Computed values

Calculations on CaMnO₆Si₂ in R3̄, No. 148 ([112̄0] axis strained uniaxially by -3%) with rigid-ion Morse (force field) yield a lowest optical phonon frequency at Γ (imaginary shown as negative) of 91.63 cm⁻¹. With PBEsol+D3, we obtain for ordered Cd₀.₂₅Hg₀.₇₅Te in Amm2, No. 38 (shear strain of +5.4% between the [001] and [100] directions) a lowest optical phonon frequency at Γ (imaginary shown as negative) of 15.00 cm⁻¹. With PBEsol, we obtain for IrNaS₂ in R3m, No. 160 a lowest optical phonon frequency at Γ (imaginary shown as negative) of 106.3 cm⁻¹. With HISS, we obtain for Pb4SeTe3 in P4/mmm a lowest optical phonon frequency at Γ (imaginary shown as negative) of -56.34 cm⁻¹.